r2SCAN gives LaAg4In (F-43m) a unit cell volume (Z = 4) of 507.2 Å³ and a volume per atom of 21.13 Å³.